Calculated properties

When CoRbF4 [P-1] is calculated with r2SCAN+U, the gap slope with pressure is -14.9 meV/GPa, the calculated gap slope with log volume is 0.34 eV, the calculated least direct gap slope with log volume is 0.24 eV, the log moment slope with log volume is 0.00 and the hydrostatic bulk modulus is 22.9 GPa.
We ran r²SCAN on W2GaCuO8 [C2/c] and found that its electrons per atom (filled shells, Cu 3d) is 9.6, its band centre from the valence band top (filled shells, Cu 3d) is -0.86 eV, its electrons per atom (filled shells, Ga 4s) is 0.5, its band centre from the valence band top (filled shells, Ga 4s) is -8.83 eV, its electrons per atom (filled shells, Ga 4p) is 0.7 and its band centre from the valence band top (filled shells, Ga 4p) is -7.01 eV.
We ran r²SCAN on ScTaB3 [Cmcm] and found that its volume is 10 Å³ per atom.
We ran r2SCAN+rVV10 on MnH2Se2 [C2/m] and found that its wavelength (dip in reflectance) is 420 nm and its reflectance (dip in reflectance) is 27 %.
We ran HSE06 on neutral antisite Al on the In sublattice (site 1 of 2) in Al3GaIn2P6 [C2] (36-atom supercell) and found that its calculated widest gap near the Fermi level is 2.250 eV and its calculated gap between filled and empty levels is 2.250 eV.
When AlZn3Sr [I4mm] is calculated with r²SCAN, the elastic constant (C11) is 105 GPa, the elastic constant (C12) is 15.4 GPa, the elastic constant (C13) is 44.9 GPa, the elastic constant (C33) is 81.3 GPa, the elastic constant (C44) is 29.1 GPa and the elastic constant (C66) is 23.7 GPa.
We ran r2SCAN with HSE06 band edges on BaSi6 deposited on β-Ga2O3 (100) (remark: this method failed its lab check) and found that its electron barrier is 0.13 eV and its hole barrier is 4.05 eV.
When conduction electrons in Al2SnO7B2 [R32] is calculated with r2SCAN + SOC, the Seebeck coefficient at 300 K (doping 1e+18 per cm³) is -688 μV/K, the Seebeck coefficient at 300 K (doping 1e+19 per cm³) is -490 μV/K, the Seebeck coefficient at 300 K (doping 1e+20 per cm³) is -294 μV/K and the Seebeck coefficient at 300 K (doping 1e+21 per cm³) is -119 μV/K.